Simulation summary

Calculations on Li$_2$Sr$_2$PAs [P$\bar{6}$m2] with PBEsol yield a lowest optical-branch frequency at the BZ center (negative for an imaginary mode) of 92.52 cm^-1, a mean electronic dielectric constant ε$_∞$ of 8.693 and a polarization-averaged long-wavelength refractive index of 2.949.
With r2SCAN+U+rVV10, we obtain for Al$_2$VBr$_8$ [C2/c] a closest Al–Br contact distance of 2.26 Å and a closest V–Br contact distance of 2.65 Å.
Calculations on Li$_{\mathrm{Sr}}$ in ordered Sr$_{0.5}$Ca$_{1.5}$Ge [Pmc2$_1$] with HSE06 yield a (0/-) CTL above the VBM of 0.01 eV and a (0/-) CTL below the CBM of 0.81 eV.
Calculations on half-Heusler SmPtSb with r2SCAN yield a rigidity modulus of 48 GPa and a Young's modulus of 124 GPa.
Calculations on PdPtSe4 [C2/m] with r2SCAN+rVV10 yield a mean imaginary part of the interband dielectric function from 800 to 2500 nm of 34.
Calculations on Sr3GaRhO6 [R-3c] with HSE06 yield a computed direct gap E$_g$^dir of 4.00 eV and a bandgap calculated with spin–orbit coupling (SOC) of 3.89 eV.
With r2SCAN, we obtain for NaSr$_5$Ge$_5$N$_2$ [Pmmn] a ρ of 4.38 g/cm³, a decomposition energy (negative if stable) of 18 meV per atom, an atomization energy per atom of 3.68 eV per atom and a N(E$_F$) of 0.26 per eV per atom.
Calculations on InAl2As3 [Cc] with r2SCAN+rVV10 yield a splitting of the top two valence bands of 0.00 eV.
Calculations on Ac2MgNpS6 [P21/c] with r2SCAN+rVV10 yield a closest Mg–S contact distance of 2.54 Å, a closest Np–S contact distance of 2.65 Å and a closest Ac–S contact distance of 2.98 Å.
Calculations on spinel Mg$_2$VO$_4$ with PBEsol+DMFT yield a largest local d moment surviving at long times in the paramagnet of 0.969 Bohr magnetons and a maximum instantaneous local moment of a d shell of 1.524 Bohr magnetons.
With MACE-MPA-0 (machine-learned potential), we obtain for SbGaO$_2$S [P4mm] a lowest optical-branch frequency at the BZ center (negative for an imaginary mode) of -47.91 cm^-1.
Calculations on K4CdNp3O12 [Im-3m] with r2SCAN+U yield a formation energy from the elements of -2.63 eV per atom.
Calculations on C8H6AgN3 [P21/c] with r2SCAN+rVV10 shifted to the HSE06 gap yield an index of refraction at 26° to the a-axis for a wavelength of 589 nm of 2.04, a refractive index (589 nm, 61° from c) of 2.13 and a b-axis refractive index at 589 nm of 2.15.
Calculations on the (100) surface of NiIr [C2/m] (NiIr termination above NiIr) with r2SCAN yield a surface energy per unit area of 2.54 J m-2.
With r2SCAN, we obtain for Cd$_5$Hg$_2$STe$_6$ [Cm] ((001) plane strained biaxially by +2.4%, remaining dimensions unchanged) (remark: doubtful: two programs disagree under PBEsol) a strain energy E$_s$ of 10.09 meV per atom.
Calculations on CsIn$_2$NpI$_6$ [R3] with r2SCAN+rVV10 shifted to the HSE06 gap yield a n$_o$(589 nm) of 2.14 and a refractive index n$_c$ at 589 nm of 2.15.